First-principles data

Task: estimate the r²SCAN result for SrMg₆Si₂ in P4/mmm.
Answer: interband contribution to ε_2 at 3 eV 10 and interband contribution to ε_2 at 5 eV 2.7

Q: What does r²SCAN give for NbRh₄Ga₅ in P4/mmm?
A: The interband contribution to ε_2 at 3 eV is 14 and the interband contribution to ε_2 at 5 eV is 6.0.

Task: estimate the r²SCAN result for Rh₂AgSn in Fm3̄m.
Answer: interband contribution to ε_2 at 3 eV 11 and interband contribution to ε_2 at 5 eV 6.4

Q: What does r²SCAN give for SmPtP in P-6m2?
A: The interband contribution to ε_2 at 3 eV is 9.4 and the interband contribution to ε_2 at 5 eV is 10.